Computed values

Ca2AgSbS4 (space group Fmm2) was studied in DFT-r2SCAN (remark: signs depend on the cell's orientation), where its SHG coefficient d$_{32}$ equals -20.4 pm/V, its SHG coefficient d$_{31}$ equals -14.3 pm/V and its SHG coefficient d$_{33}$ equals -1.98 pm/V.
BiGa$_3$B$_4$O$_{12}$ (space group No. 155) was studied in DFT-r2SCAN (remark: signs depend on the cell's orientation), where its SHG coefficient d$_{11}$ equals 3.67 pm/V.
Within DFT-r2SCAN, half-Heusler RhScTe (remark: signs depend on the cell's orientation) is found to have a SHG coefficient d$_{14}$ of -438 pm/V.
Within DFT-r2SCAN, Mo$_2$WSe$_2$S$_4$ (space group No. 156) (remark: signs depend on the cell's orientation) is found to have a SHG coefficient d$_{33}$ of -8.07 pm/V, a SHG coefficient d$_{31}$ of 4.73 pm/V and a SHG coefficient d$_{22}$ of -3.69 pm/V.